Within HSE06 + SOC, holes in YInO3 [Pnma] is found to have a Seebeck coefficient at 300 K (doping 1e+18 per cm³) of 535 μV/K, a Seebeck coefficient at 300 K (doping 1e+19 per cm³) of 338 μV/K, a Seebeck coefficient at 300 K (doping 1e+20 per cm³) of 160 μV/K and a Seebeck coefficient at 300 K (doping 1e+21 per cm³) of 78 μV/K.